Computed values

- LaYGeMoO8 [I-4]: DFT-PBEsol (remark: doubtful: the cell and its end members may not have kept one structure) energy of mixing from La2GeMoO8 and Y2GeMoO8 in the I-4 structure 11.88 meV/atom